r²SCAN gives Ga3Au2Ba (P6/mmm) a permittivity at 633 nm (ε1) of -12 and a permittivity at 633 nm (ε2) of 17.
r²SCAN predicts that Ir5Cr2V (Immm) has a permittivity at 633 nm (ε1) of 0.71 and a permittivity at 633 nm (ε2) of 41.